Calculated properties

crystal; space group; theory; result
BiRuO4; Pc; r2SCAN; "G 47.7 GPa; Young modulus 128 GPa; Poisson's ratio (μ) 0.35; density 8.20 g cm⁻³; bulk modulus 132 GPa; elastic anisotropy index Aᵁ 3.8"
Zn₄Ba₉N; I4/m; r2SCAN+rVV10; "G 8 GPa; Young modulus 21 GPa"
GaScZnO₄; P2/m; r2SCAN; "G 67 GPa; Young modulus 178 GPa"
V₆CS₂; C2/m; r2SCAN; "G 115 GPa; Young modulus 292 GPa; Poisson's ratio (μ) 0.27; density 5.96 g cm⁻³; bulk modulus 210 GPa; elastic anisotropy index Aᵁ 0.29"
Sn₂HgMgAs₄; I-4; r2SCAN+rVV10; "G 24.6 GPa; Young modulus 64.4 GPa; Poisson's ratio (μ) 0.31; density 5.71 g cm⁻³; bulk modulus 56.4 GPa; elastic anisotropy index Aᵁ 0.80"
Au₃AgCs₄; Im-3m; r2SCAN; "G 7 GPa; Young modulus 18 GPa"
NiIr8; I4/mmm; r2SCAN; "G 204 GPa; Young modulus 515 GPa; Poisson's ratio (μ) 0.26; density 21.2 g cm⁻³; bulk modulus 358 GPa; elastic anisotropy index Aᵁ 0.15"
Sm₄N₂S₃; C2/m; r2SCAN; "G 42.7 GPa; Young modulus 109 GPa; Poisson's ratio (μ) 0.27; density 5.87 g cm⁻³; bulk modulus 76.9 GPa; elastic anisotropy index Aᵁ 0.63"
C6H12CaO14P2; P-1; r2SCAN+rVV10; "G 12.3 GPa; Young modulus 30.8 GPa; Poisson's ratio (μ) 0.25; density 2.02 g cm⁻³; bulk modulus 17.8 GPa; elastic anisotropy index Aᵁ 3.1"
In₂Sr₃P₄; Pnnm; r2SCAN; "G 30 GPa; Young modulus 74 GPa"
SnNb₅Ta₂; I4/mmm; r2SCAN; "G 52.1 GPa; Young modulus 142 GPa; Poisson's ratio (μ) 0.36; density 10.6 g cm⁻³; bulk modulus 175 GPa; elastic anisotropy index Aᵁ 0.13"
AuRh₄Ca₂Sb₃; P-4m2; r2SCAN; "G 25.5 GPa; Young modulus 71.2 GPa; Poisson's ratio (μ) 0.39; density 8.47 g cm⁻³; bulk modulus 108 GPa; elastic anisotropy index Aᵁ 0.68"